First-principles data

| Formula | Symmetry | Theory | Result |
|---|---|---|---|
| Y5Ir2Ga | I4/mcm | r²SCAN | states at the Fermi level per eV per atom of its element (Y 4d) 0.91; states at the Fermi level per eV per atom of its element (Ir 5d) 0.33; states at the Fermi level per eV per atom of its element (Ga 4s) 0.015; states at the Fermi level per eV per atom of its element (Ga 4p) 0.69 |
| ScMg5Rh6 | Cmmm | r²SCAN | states at the Fermi level per eV per atom of its element (Sc 3d) 0.22; states at the Fermi level per eV per atom of its element (Rh 4d) 0.51 |
| Sc3RhC4 | Immm | r²SCAN | states at the Fermi level per eV per atom of its element (Sc 3d) 0.34; states at the Fermi level per eV per atom of its element (Rh 4d) 0.40; states at the Fermi level per eV per atom of its element (C 2p) 0.22 |
| Co2Pd3 | R-3m | r²SCAN | states at the Fermi level per eV per atom of its element (Co 3d) 0.96; states at the Fermi level per eV per atom of its element (Pd 4d) 0.82 |